[DFT-r2SCAN] BaB2TeO6 in R-3: nearest-neighbour B–O distance = 1.38 Å, nearest-neighbour Te–O distance = 2.18 Å, nearest-neighbour Ba–O distance = 2.72 Å
[TM] CuAl2-type CuIn2: atomic volume = 18.9 A^3/atom
[DFT-r2SCAN] BiTiNbO6 in P-31c: bismuth 6s occupation number per atom = 1.8, centre of gravity of the occupied Bi 6s states with respect to the top of the valence band = -8.73 eV, bismuth 6p occupation number per atom = 1.1, centre of gravity of the occupied Bi 6p states with respect to the top of the valence band = -4.86 eV, titanium 3d occupation number per atom = 1.9, centre of gravity of the occupied Ti 3d states with respect to the top of the valence band = -4.27 eV
[DFT-r2SCAN] ordered Hf0.5Ti0.5O2 in Cmmm (remark: has imaginary modes; without LO-TO splitting): top zone-centre optical mode = 809 cm⁻¹
[DFT-HSE06] UZnGa in P63/mmc: calculated electronic band gap = 0.00 eV
[r²SCAN+rVV10] Ag3Bi2SnTe6 in C2/m: density of states at the Fermi level = 0.18 per eV per atom
[DFT-r2SCAN] Mg4Rh2Ag in R-3m: imaginary part of the interband dielectric function at 3 eV = 9.3, imaginary part of the interband dielectric function at 5 eV = 2.7
[r²SCAN+rVV10] KHg2RuBr8 in P-1: net spin moment = 0.08 μ_B/atom
[DFT-r2SCAN] Sr2H3F in Pmc21: distance to the convex hull = 22 meV per atom, cohesive energy = 3.45 eV/atom, ρ_calc = 3.77 g/cm³
[HSE06 + spin-orbit coupling] In2S (indium(I) sulfide) in P31m: intrinsic conductivity per unit relaxation time (σ/τ) at T = 300 K = 30 ×10¹⁸ per Ω m s, intrinsic conductivity per unit relaxation time (σ/τ) at T = 600 K = 35 ×10¹⁸ per Ω m s, intrinsic conductivity per unit relaxation time (σ/τ) at T = 900 K = 44 ×10¹⁸ per Ω m s
[r²SCAN+U] KMnPO3F3 in P21/c: K rms displacement from equilibrium along a, ⟨u_a²⟩^(1/2), at 298 K = 0.138 Å, square root of the b-axis mean-square displacement of K at 298 K = 0.128 Å, square root of the c-axis mean-square displacement (MSD) of K at 298 K = 0.121 Å, Mn rms displacement from equilibrium along a, ⟨u_a²⟩^(1/2), at 298 K = 0.087 Å, square root of the b-axis mean-square displacement of Mn at 298 K = 0.097 Å, square root of the c-axis mean-square displacement (MSD) of Mn at 298 K = 0.077 Å
[DFT-r2SCAN] Ba3(PSe4)(PO4) in P-1, temperature: 300 K: median phonon mean free path for heat conduction = 3.1 nm, v_median of heat-carrying phonons = 1.3 km/s, median relaxation time of heat-carrying phonons = 2.3 ps
[HSE06 + spin-orbit coupling] BaSr3Ca2Mo2O12 in R3m, electrons: Seebeck coefficient (1e+18 cm⁻³ doping, 300 K) = -613 μV/K, Seebeck coefficient (1e+19 cm⁻³ doping, 300 K) = -416 μV/K, Seebeck coefficient (1e+20 cm⁻³ doping, 300 K) = -226 μV/K, Seebeck coefficient (1e+21 cm⁻³ doping, 300 K) = -82 μV/K
[BEEF-vdW] VIr7 in Fm-3m: compression modulus = 318 GPa
[r²SCAN+rVV10] AgSn2TeS3 in R-3m: Bader volume averaged over Ag sites = 21.4 Å^3, Bader volume averaged over Sn sites = 18.3 Å^3, Bader volume averaged over Te sites = 42.5 Å^3, Bader volume averaged over S sites = 26.4 Å^3
[DFT-HSE06] diamond cubic silicon in Fd-3m, Sn_Si–Sn_Si pair: pairing energy (positive if bound) for Fermi level at the valence band maximum = -0.09 eV, pairing energy (positive if bound) for Fermi level in the middle of the gap = -0.09 eV, pairing energy (positive if bound) for Fermi level at the conduction band minimum = -0.09 eV, pairing energy (positive if bound) for neutral defects = -0.09 eV
[r²SCAN+rVV10] Fr2ZrI6 in Fm-3m: electron effective mass m* = 1.40 m0
[DFT-r2SCAN] ScZrFeCo in P4mm: absolute value of eQV_zz/h at the zirconium nucleus = 15.7 MHz, frequency of the uppermost Zr NQR line = 4.70 MHz, Fe-site Vzz = -0.84 ×10²¹ V/m², EFG asymmetry parameter η at the Fe site = 0.00, Co-site Vzz = -2.30 ×10²¹ V/m², EFG asymmetry parameter η at the Co site = 0.00
[DFT-r2SCAN] Ti5Ru6In in Immm: Bader volume averaged over Ti sites = 9.2 Å^3, Bader volume averaged over Ru sites = 19.3 Å^3, Bader volume averaged over In sites = 14.9 Å^3
[DFT-r2SCAN] Hf5ZrCo6 in Immm: local magnetic moment on Zr = -0.19 Bohr magnetons
[r²SCAN+U+rVV10] V3SCl7 in Cm: atomic volume = 21.9 A^3/atom
[DFT-r2SCAN] Li2AgNp3S8 in R3m: total spin magnetic moment with spin-orbit coupling = 7.62 μB per formula unit
[HSE06+BSE] KNa2BN2 in I4/mmm: electron–hole binding energy of the lowest direct excitonic state = 0.898 eV
[DFT-r2SCAN] Sr2PdPtZn in Imm2: energy width ΔE of the hyperbolic window = 0.00 eV, average imaginary part of the interband relative permittivity (800–2500 nm) = 21
[r²SCAN with HSE06 band edges] LaInS3 in Pnma, N_S, 4c position, (x, y, z) = (0.48, 0.25, 0.12), growth chemical potentials minimizing the defect's E_form: formation energy with the Fermi level at midgap = 2.58 eV
[r²SCAN+rVV10] VOBr (vanadium(III) oxybromide) in Pmmn, (001) face: surface energy per unit area = 0.13 J/m^2
[DFT-r2SCAN] Li2PtH6 (lithium hexahydridoplatinate(IV)) in Fm-3m: formation energy from the elements = -0.42 eV/atom
[DFT-r2SCAN] NaPd6InO8 in Pm-3: imaginary part of the interband dielectric function at 0.5 eV = 13, imaginary part of the interband dielectric function at 0.75 eV = 6.8, imaginary part of the interband dielectric function at 1 eV = 6.9, imaginary part of the interband dielectric function at 1.25 eV = 12, imaginary part of the interband dielectric function at 1.5 eV = 9.9, imaginary part of the interband dielectric function at 2 eV = 11
[DFT-r2SCAN] AuZn3 in Pm-3n: bare plasma frequency ωpl = 4.73 eV, vF,rms = 6.79 ×10⁵ m/s, figure of merit ρ0λ = 17.1 ×10⁻¹⁶ Ω m²
[DFT-HSE06] KRuO3 in P4/mmm: formation energy from the elements = -0.97 eV/atom
[DFT-r2SCAN] CeTh2PuS4 in P2/m: net spin moment = 0.00 μ_B/atom
[DFT-PBEsol] TiW3 in P4/mmm: lowest zone-centre optic mode frequency (negative when imaginary) = 141.1 cm⁻¹